Formula, Symmetry, Theory, Result
Pt3P2S8, P-3m1, r2SCAN+rVV10, energy above the convex hull 53 meV atom⁻¹; cohesion energy 4.21 eV atom⁻¹; crystallographic density Dx 4.88 g/cm3; formation enthalpy with spin-orbit coupling -0.337 eV atom⁻¹
Al3 Ba1, P6_3/mmc, r2SCAN, avg. Bader vol. (Ba) 30.2 Å^3; avg. Bader vol. (Al) 26.5 Å^3